PBE+D3 gives D022 VAl$_{3}$ (I4/mmm) a total magnetic moment per formula unit of 0.00 μ_B.
DFT-HSE06 gives CsNiO2 (P41212) a total magnetic moment per formula unit of 0.00 μ_B.
DFT-r2SCAN gives Sc$_{3}$Np(BO$_{3}$)$_{4}$ (C2) a total magnetic moment per formula unit of 4.0 μ_B.
DD-r²SCANH gives Cs$_{2}$KMoBr$_{6}$ (Fm$\bar{3}$m) (remark: other calculations of this phase find no net moment) a total magnetic moment per formula unit of 3.0 μ_B.
DFT-PBE gives BeB$_{6}$ (C2/m) a total magnetic moment per formula unit of 0.00 μ_B.
DFT-r2SCAN gives Cr$_{2}$WMoO$_{8}$ (C2) a total magnetic moment per formula unit of 0.00 μ_B.
DFT-r2SCAN gives SrNi4Si (Pmma) a total magnetic moment per formula unit of 0.00 μ_B.
DFT-HSE06 predicts that CoCl$_{2}$ (P$\bar{3}$m1) (remark: other calculations of this phase find no net moment) has a total magnetic moment per formula unit of 3.0 μ_B.